Simulation summary

| crystal | space group | system | functional | result |
|---|---|---|---|---|
| Ni<sub>10</sub>ZnP<sub>3</sub> | P-3m1 | - | r2SCAN | color coordinate L* 78; a* coordinate in CIELAB color space 1; b* coordinate in CIELAB colour space 7; chroma C* 7 |
| Ca<sub>2</sub>Ni<sub>3</sub>(0 0 1) slab | Cmce | top layer half a plane of Ni, then Ca | r2SCAN | γ<sub>surf</sub> 1.4 J m-2 |
| Pd<sub>4</sub>SiP | Pnma | - | r2SCAN | average QTAIM charge of Pd -0.18 e; average QTAIM charge of Si 0.80 e; average QTAIM charge of P -0.07 e |
| CdZnSeS | R3m | electrons | HSE06+SOC | Seebeck coefficient at 600 K and a carrier concentration of 1e+18 cm⁻³ -348 uV/K; Seebeck coefficient at 600 K and a carrier concentration of 1e+19 cm⁻³ -165 uV/K; Seebeck coefficient at 600 K and a carrier concentration of 1e+20 cm⁻³ -51 uV/K |